Simulation summary

| Crystal | Symmetry | Case | Theory | Remark | Result |
|---|---|---|---|---|---|
| BiTe₂Br₄ | P-1 | - | r2SCAN+rVV10 | - | electrons per atom (filled shells, Bi 6s) 2.0; band centre from the valence band top (filled shells, Bi 6s) -9.54 eV; electrons per atom (filled shells, Bi 6p) 2.0; electrons per atom (filled shells, Te 5s) 1.9; band centre from the valence band top (filled shells, Te 5s) -10.59 eV; electrons per atom (filled shells, Te 5p) 3.7 |
| Nb₂Ni₃Si | P6₃/mmc | - | r²SCAN | - | electrons per atom (filled shells, Nb 4d) 4.3; band centre from the Fermi level (filled shells, Nb 4d) -2.47 eV; electrons per atom (filled shells, Ni 3d) 8.8; band centre from the Fermi level (filled shells, Ni 3d) -2.50 eV; electrons per atom (filled shells, Si 3p) 3.1; band centre from the Fermi level (filled shells, Si 3p) -4.25 eV |
| MgBeTe₂ | Pmn2₁ | hole carriers | r2SCAN+SOC | - | Seebeck coefficient at 900 K (doping 1e+18 per cm³) 623 μV/K; Seebeck coefficient at 900 K (doping 1e+19 per cm³) 427 μV/K; Seebeck coefficient at 900 K (doping 1e+20 per cm³) 242 μV/K; Seebeck coefficient at 900 K (doping 1e+21 per cm³) 98 μV/K |
| cadmium manganite | I4₁/amd | at 300 kelvin | r2SCAN+U | - | cubic forces at classical thermal displacements percent of harmonic 17; four phonon percent of heat carrying phonons scattering 6; tunnelling percent of conductivity 6 |
| inverse perovskite Sc₃InN | - | dilute Cu impurity | r²SCAN | it replaces In; with a chemical potential of -1.95 eV for the replaced atom | heat of solution from its element -0.64 eV |
| Sr₃Pd₄Ge₄ | I-43m | - | r²SCAN | - | interband ε2 (3 eV) 8.2; interband ε2 (5 eV) 6.3 |
| MnIn₂SnO₆ | R3 | - | r2SCAN+U | - | rms displacement along one axis at 0 K (Mn) 0.043 Å; rms displacement along one axis at 0 K (In) 0.033 Å; rms displacement along one axis at 0 K (Sn) 0.030 Å; rms displacement along one axis at 0 K (O) 0.054 Å |
| Dy₂OS₂ | P2₁/c | O-on-S antisite defect, 4e (0.18, 0.63, 0.58) | r2SCAN with HSE06 band edges | 4f levels left out | transition level above valence band (+1/0) 0.27 eV; transition level below conduction band (+1/0) 3.27 eV |